Simulation summary

[r2SCAN+rVV10] CdSbSe₂Cl (101) surface (space group Pnma): surface ionization energy = 6.05 eV
[HSE06 + spin-orbit coupling] CdZnSi₂P₄ (space group I4̄), electron carriers: Seebeck coefficient at 600 K (doping 1e+18 per cm³) = -548 μV/K, Seebeck coefficient at 600 K (doping 1e+19 per cm³) = -354 μV/K, Seebeck coefficient at 600 K (doping 1e+20 per cm³) = -190 μV/K, Seebeck coefficient at 600 K (doping 1e+21 per cm³) = -70 μV/K
[DFT (r2SCAN)] Mn₂SnS₄ (space group Cmmm): lowest optical phonon at the zone centre (negative if imaginary) = 74.70 cm⁻¹
[DFT (PBEsol)] CrCoNi₃ (space group Cm): volume = 10.4 Å³/atom